DFT results

hexagonal LaYH₆O₆ (No. 174) was studied in SevenNet-0 (machine-learned potential), where its unit cell volume (Z = 1) equals 135.2 Å³.
Within Stillinger-Weber (force field), trigonal Zn₃SeTe₂ (No. 156) is found to have a unit cell volume of 158.9 Å³ and a number of atoms in the cell of 6.
Within r2SCAN+U, triclinic FeMoO₅ (No. 2) is found to have a unit cell volume (Z = 4) of 371.8 Å³.
hexagonal KF₂H (No. 194) was studied in r²SCAN, where its unit cell volume (8 atoms) equals 135.9 Å³.